Crystal & Space group & Theory & Result \\
\hline
BGaSb2 & P3m1, no. 156 & PET-OMat-S (machine-learned potential) & unit cell volume (4 atoms) 95.33 Å³ \\
Mg2Si & Fm-3m & PBEsol & unit cell volume 253.0 Å³; number of formula units Z 4; volume per atom 21.08 Å³ \\